When Ag2ZnSiSe4 [I-4] is calculated with r²SCAN, the band gap's slope at 300 K (by thermal expansion) is -0.05 meV/K, the band gap's zero point shift (by thermal expansion) is -13 meV and the band gap's shift at 300 K (by thermal expansion) is -21 meV.
When Sr$_2$Au$_{12}$Zn$_5$ [R$\bar{3}$m] is calculated with r²SCAN, the plasma frequency is 5.05 eV, the rms Fermi velocity is 7.52 ×10⁵ m/s, the resistivity times mean free path is 15.7 ×10⁻¹⁶ Ω m², the lowest plasma frequency is 4.77 eV, the highest plasma frequency is 5.56 eV and the resistivity times mean free path along best axis is 13.5 ×10⁻¹⁶ Ω m².
When Ta on CdSe(000-1) is calculated with r²SCAN with HSE06 band edges (remark: this method failed a lab check: a barrier's change between two contacts on one III–V crystal; this method failed a lab check: a barrier's change between two nitrides or other such compounds on Si or Ge), the electron barrier is -0.38 eV and the hole barrier is 1.80 eV.
When Pm$_2$ScRhO$_6$ [P2$_1$/c] is calculated with r²SCAN, the electron mass (at 5° from the normal to the ab plane) is 0.86 m_e, the electron mass (at 5° from a) is 1.5 m_e and the electron mass (along b) is 1.5 m_e.
We ran r²SCAN on farringtonite Mg$_3$(PO$_4$)$_2$ (evaluated at temperature T = 300 K) and found that its cubic forces at classical thermal displacements percent of harmonic is 13, its four phonon percent of heat carrying phonons scattering is 8 and its tunnelling percent of conductivity is 5.
When the (11$\bar{2}$0) facet of Li$_2$HCl [R$\bar{3}$m] (film 15.0 angstroms in thickness) is calculated with LDA, the surface ionization energy is 5.61 eV.
We ran r²SCAN on CrU2S6 [P21/c] and found that its field gradient Vzz (Cr) is 2.37 ×10²¹ V/m², its field gradient's asymmetry (Cr) is 0.35, its quadrupole coupling size (Cr) is 8.60 MHz and its highest NQR line (Cr) is 4.39 MHz.
We ran r²SCAN on the (001) facet of FePd$_5$Cu$_6$ [Immm] (film 5.7 angstroms in thickness) (remark: doubtful: it includes the strain energy of another functional's geometry) and found that its surface energy is 1.59 J/m².
When vanadium on the iridium site in IrV$_3$O$_9$ [C2/c] is calculated with r²SCAN with HSE06 band edges (remark: further charges may be stable), the unpaired electrons (charge +2) is 0.00, the unpaired electrons (charge +1) is 1 and the unpaired electrons (charge 0) is 2.
When HfPdTe4 [P-3m1] is calculated with PET-OMat-S (machine-learned potential) (remark: without LO-TO splitting), the highest zone-center phonon is 190 cm⁻¹.
When Sr$_2$Ir$_4$ZnGe$_3$ [P$\bar{4}$m2] is calculated with r²SCAN, the absorption of a small sphere in water (400 to 700 nm) is 18 μm²/μm³ and the absorption of a small sphere in water (700 to 1350 nm) is 5.2 μm²/μm³.
We ran r²SCAN + spin-orbit coupling on hole carriers in ZrTi$_2$Pt$_4$Sb$_4$ [I$\bar{4}$2m] (remark: The undoped crystal's own electrons and holes change the coefficient by 10 μV/K or more up to 10¹⁹ per cm³ at 900 K, and the second set's often at heavier doping and lower temperature too. Those values hang on the gap, and on giving electrons and holes the same relaxation time. HSE06 gives these bands a gap of 1.40 eV) and found that its highest power factor over relaxation time (300 K) is 15 ×10¹⁰ W/(m K² s), its highest power factor over relaxation time (600 K) is 34 ×10¹⁰ W/(m K² s) and its highest power factor over relaxation time (900 K) is 45 ×10¹⁰ W/(m K² s).